DFT results

[r²SCAN] orthorhombic Rh2SbSi (Pmn2_1): orbital-resolved DOS at E_F for Rh 4d (eV⁻¹ per Rh atom) = 0.24, orbital-resolved DOS at E_F for Si 3p (eV⁻¹ per Si atom) = 0.11, orbital-resolved DOS at E_F for Sb 5s (eV⁻¹ per Sb atom) = 0.024, orbital-resolved DOS at E_F for Sb 5p (eV⁻¹ per Sb atom) = 0.16
[r²SCAN] rhombohedral CoIrLa6Rh2 (R3): orbital-resolved DOS at E_F for La 5d (eV⁻¹ per La atom) = 0.47, orbital-resolved DOS at E_F for La 4f (eV⁻¹ per La atom) = 0.051, orbital-resolved DOS at E_F for Co 3d (eV⁻¹ per Co atom) = 0.28, orbital-resolved DOS at E_F for Rh 4d (eV⁻¹ per Rh atom) = 0.13, orbital-resolved DOS at E_F for Ir 5d (eV⁻¹ per Ir atom) = 0.13
[r²SCAN] Zr3Cu8 (Pnma): orbital-resolved DOS at E_F for Zr 4d (eV⁻¹ per Zr atom) = 1.29, orbital-resolved DOS at E_F for Cu 3d (eV⁻¹ per Cu atom) = 0.12
[r²SCAN] Ca3Ag2Ge4 (C2/m): orbital-resolved DOS at E_F for Ca 3d (eV⁻¹ per Ca atom) = 0.40, orbital-resolved DOS at E_F for Ag 4d (eV⁻¹ per Ag atom) = 0.072, orbital-resolved DOS at E_F for Ge 4s (eV⁻¹ per Ge atom) = 0.039, orbital-resolved DOS at E_F for Ge 4p (eV⁻¹ per Ge atom) = 0.58
[r²SCAN] hexagonal O3OsRa (P6_3/mmc): orbital-resolved DOS at E_F for Ra 6d (eV⁻¹ per Ra atom) = 0.027, orbital-resolved DOS at E_F for Os 5d (eV⁻¹ per Os atom) = 0.80, orbital-resolved DOS at E_F for O 2p (eV⁻¹ per O atom) = 0.12
[r²SCAN] orthorhombic Al3CaRh2 (Cmcm): orbital-resolved DOS at E_F for Ca 3d (eV⁻¹ per Ca atom) = 0.41, orbital-resolved DOS at E_F for Rh 4d (eV⁻¹ per Rh atom) = 0.33, orbital-resolved DOS at E_F for Al 3p (eV⁻¹ per Al atom) = 0.32
[r²SCAN] Co5NiPt4 (Pmmm): orbital-resolved DOS at E_F for Co 3d (eV⁻¹ per Co atom) = 0.79, orbital-resolved DOS at E_F for Ni 3d (eV⁻¹ per Ni atom) = 0.55, orbital-resolved DOS at E_F for Pt 5d (eV⁻¹ per Pt atom) = 0.27
[r2SCAN+rVV10] Hg6As2ICl2 (P-1): orbital-resolved DOS at E_F for Hg 5d (eV⁻¹ per Hg atom) = 0.005, orbital-resolved DOS at E_F for As 4s (eV⁻¹ per As atom) = 0.013, orbital-resolved DOS at E_F for As 4p (eV⁻¹ per As atom) = 0.085, orbital-resolved DOS at E_F for I 5p (eV⁻¹ per I atom) = 0.021, orbital-resolved DOS at E_F for Cl 3p (eV⁻¹ per Cl atom) = 0.005
[r²SCAN] monoclinic Au3Zn6Zr (P2_1/m): orbital-resolved DOS at E_F for Zr 4d (eV⁻¹ per Zr atom) = 1.25, orbital-resolved DOS at E_F for Au 5d (eV⁻¹ per Au atom) = 0.064, orbital-resolved DOS at E_F for Zn 3d (eV⁻¹ per Zn atom) = 0.007
[r²SCAN] monoclinic Bi2Pd3Te2 (C2/m): orbital-resolved DOS at E_F for Pd 4d (eV⁻¹ per Pd atom) = 0.14, orbital-resolved DOS at E_F for Bi 6s (eV⁻¹ per Bi atom) = 0.014, orbital-resolved DOS at E_F for Bi 6p (eV⁻¹ per Bi atom) = 0.40, orbital-resolved DOS at E_F for Te 5s (eV⁻¹ per Te atom) = 0.008, orbital-resolved DOS at E_F for Te 5p (eV⁻¹ per Te atom) = 0.26
[r²SCAN] tetragonal CrGaNi6 (P4/mmm): orbital-resolved DOS at E_F for Cr 3d (eV⁻¹ per Cr atom) = 1.13, orbital-resolved DOS at E_F for Ni 3d (eV⁻¹ per Ni atom) = 0.94, orbital-resolved DOS at E_F for Ga 4s (eV⁻¹ per Ga atom) = 0.025, orbital-resolved DOS at E_F for Ga 4p (eV⁻¹ per Ga atom) = 0.17
[r²SCAN] cubic La7Y (Fm-3m): orbital-resolved DOS at E_F for La 5d (eV⁻¹ per La atom) = 1.34, orbital-resolved DOS at E_F for La 4f (eV⁻¹ per La atom) = 0.15, orbital-resolved DOS at E_F for Y 4d (eV⁻¹ per Y atom) = 1.72
[r2SCAN+rVV10] orthorhombic Ca2RhY (Amm2): orbital-resolved DOS at E_F for Ca 3d (eV⁻¹ per Ca atom) = 0.45, orbital-resolved DOS at E_F for Y 4d (eV⁻¹ per Y atom) = 0.58, orbital-resolved DOS at E_F for Rh 4d (eV⁻¹ per Rh atom) = 0.19
[r²SCAN] orthorhombic BaLa3Ru (Amm2): orbital-resolved DOS at E_F for Ba 5d (eV⁻¹ per Ba atom) = 0.81, orbital-resolved DOS at E_F for La 5d (eV⁻¹ per La atom) = 0.74, orbital-resolved DOS at E_F for La 4f (eV⁻¹ per La atom) = 0.066, orbital-resolved DOS at E_F for Ru 4d (eV⁻¹ per Ru atom) = 0.15
[r²SCAN] orthorhombic In11Mg3 (Immm): orbital-resolved DOS at E_F for In 5s (eV⁻¹ per In atom) = 0.11, orbital-resolved DOS at E_F for In 5p (eV⁻¹ per In atom) = 0.34
[r²SCAN] hexagonal Ge3Pr2Zn6 (P-62m): orbital-resolved DOS at E_F for Pr 5d (eV⁻¹ per Pr atom) = 0.28, orbital-resolved DOS at E_F for Zn 3d (eV⁻¹ per Zn atom) = 0.003, orbital-resolved DOS at E_F for Ge 4s (eV⁻¹ per Ge atom) = 0.010, orbital-resolved DOS at E_F for Ge 4p (eV⁻¹ per Ge atom) = 0.060
[r²SCAN] tetragonal Al2GaNi9 (P4/mmm): orbital-resolved DOS at E_F for Ni 3d (eV⁻¹ per Ni atom) = 0.55, orbital-resolved DOS at E_F for Ga 4s (eV⁻¹ per Ga atom) = 0.10, orbital-resolved DOS at E_F for Ga 4p (eV⁻¹ per Ga atom) = 0.13, orbital-resolved DOS at E_F for Al 3p (eV⁻¹ per Al atom) = 0.13
[r²SCAN] ScNi7 (Fm-3m): orbital-resolved DOS at E_F for Sc 3d (eV⁻¹ per Sc atom) = 0.40, orbital-resolved DOS at E_F for Ni 3d (eV⁻¹ per Ni atom) = 1.09
[r²SCAN] tetragonal Al4Ni3Rh (P4/mmm): orbital-resolved DOS at E_F for Ni 3d (eV⁻¹ per Ni atom) = 0.42, orbital-resolved DOS at E_F for Rh 4d (eV⁻¹ per Rh atom) = 0.24, orbital-resolved DOS at E_F for Al 3p (eV⁻¹ per Al atom) = 0.20
[r²SCAN] tetragonal Au2Cu2Sb (P4/mbm): orbital-resolved DOS at E_F for Cu 3d (eV⁻¹ per Cu atom) = 0.095, orbital-resolved DOS at E_F for Au 5d (eV⁻¹ per Au atom) = 0.085, orbital-resolved DOS at E_F for Sb 5s (eV⁻¹ per Sb atom) = 0.070, orbital-resolved DOS at E_F for Sb 5p (eV⁻¹ per Sb atom) = 0.57
[r²SCAN] orthorhombic AlSiTa (Fdd2): orbital-resolved DOS at E_F for Ta 5d (eV⁻¹ per Ta atom) = 0.59, orbital-resolved DOS at E_F for Al 3p (eV⁻¹ per Al atom) = 0.090, orbital-resolved DOS at E_F for Si 3p (eV⁻¹ per Si atom) = 0.11
[r²SCAN] hexagonal AlB8NbTa2 (P6/mmm): orbital-resolved DOS at E_F for Ta 5d (eV⁻¹ per Ta atom) = 0.60, orbital-resolved DOS at E_F for Nb 4d (eV⁻¹ per Nb atom) = 0.79, orbital-resolved DOS at E_F for Al 3p (eV⁻¹ per Al atom) = 0.033, orbital-resolved DOS at E_F for B 2p (eV⁻¹ per B atom) = 0.090
[r²SCAN] tetragonal In7MgSr2 (P-4m2): orbital-resolved DOS at E_F for Sr 4d (eV⁻¹ per Sr atom) = 0.22, orbital-resolved DOS at E_F for In 5s (eV⁻¹ per In atom) = 0.054, orbital-resolved DOS at E_F for In 5p (eV⁻¹ per In atom) = 0.22
[r²SCAN] hexagonal Ba2La3Si7 (P-62m): orbital-resolved DOS at E_F for Ba 5d (eV⁻¹ per Ba atom) = 0.60, orbital-resolved DOS at E_F for La 5d (eV⁻¹ per La atom) = 0.77, orbital-resolved DOS at E_F for La 4f (eV⁻¹ per La atom) = 0.093, orbital-resolved DOS at E_F for Si 3p (eV⁻¹ per Si atom) = 0.21
[r²SCAN] rhombohedral Ga4LaPt2Rh (R-3m): orbital-resolved DOS at E_F for La 5d (eV⁻¹ per La atom) = 0.43, orbital-resolved DOS at E_F for La 4f (eV⁻¹ per La atom) = 0.12, orbital-resolved DOS at E_F for Rh 4d (eV⁻¹ per Rh atom) = 0.39, orbital-resolved DOS at E_F for Pt 5d (eV⁻¹ per Pt atom) = 0.22, orbital-resolved DOS at E_F for Ga 4s (eV⁻¹ per Ga atom) = 0.054, orbital-resolved DOS at E_F for Ga 4p (eV⁻¹ per Ga atom) = 0.20
[r²SCAN] CuPdZr2F11 (C2/m): orbital-resolved DOS at E_F for Cu 3d (eV⁻¹ per Cu atom) = 2.81, orbital-resolved DOS at E_F for Pd 4d (eV⁻¹ per Pd atom) = 2.75, orbital-resolved DOS at E_F for Zr 4d (eV⁻¹ per Zr atom) = 0.053, orbital-resolved DOS at E_F for F 2p (eV⁻¹ per F atom) = 0.058
[r²SCAN] tetragonal GaNi6Se2 (I4mm): orbital-resolved DOS at E_F for Ni 3d (eV⁻¹ per Ni atom) = 0.61, orbital-resolved DOS at E_F for Ga 4s (eV⁻¹ per Ga atom) = 0.030, orbital-resolved DOS at E_F for Ga 4p (eV⁻¹ per Ga atom) = 0.098, orbital-resolved DOS at E_F for Se 4p (eV⁻¹ per Se atom) = 0.36
[r²SCAN] Mn2FeGe (P4/mmm): orbital-resolved DOS at E_F for Mn 3d (eV⁻¹ per Mn atom) = 0.54, orbital-resolved DOS at E_F for Fe 3d (eV⁻¹ per Fe atom) = 0.73, orbital-resolved DOS at E_F for Ge 4s (eV⁻¹ per Ge atom) = 0.033, orbital-resolved DOS at E_F for Ge 4p (eV⁻¹ per Ge atom) = 0.30
[r²SCAN] orthorhombic AlCuSc3 (Cmcm): orbital-resolved DOS at E_F for Sc 3d (eV⁻¹ per Sc atom) = 0.78, orbital-resolved DOS at E_F for Cu 3d (eV⁻¹ per Cu atom) = 0.18, orbital-resolved DOS at E_F for Al 3p (eV⁻¹ per Al atom) = 0.41
[r²SCAN] hexagonal Cu4Ge2Zr3 (P-62m): orbital-resolved DOS at E_F for Zr 4d (eV⁻¹ per Zr atom) = 0.73, orbital-resolved DOS at E_F for Cu 3d (eV⁻¹ per Cu atom) = 0.10, orbital-resolved DOS at E_F for Ge 4s (eV⁻¹ per Ge atom) = 0.007, orbital-resolved DOS at E_F for Ge 4p (eV⁻¹ per Ge atom) = 0.11
[r2SCAN+rVV10] orthorhombic La2Te3Y (Immm): orbital-resolved DOS at E_F for La 5d (eV⁻¹ per La atom) = 1.00, orbital-resolved DOS at E_F for La 4f (eV⁻¹ per La atom) = 0.24, orbital-resolved DOS at E_F for Y 4d (eV⁻¹ per Y atom) = 0.86, orbital-resolved DOS at E_F for Te 5s (eV⁻¹ per Te atom) = 0.007, orbital-resolved DOS at E_F for Te 5p (eV⁻¹ per Te atom) = 0.075
[r²SCAN] tetragonal Ag2CuPd5 (I4/mmm): orbital-resolved DOS at E_F for Pd 4d (eV⁻¹ per Pd atom) = 0.92, orbital-resolved DOS at E_F for Cu 3d (eV⁻¹ per Cu atom) = 0.18, orbital-resolved DOS at E_F for Ag 4d (eV⁻¹ per Ag atom) = 0.16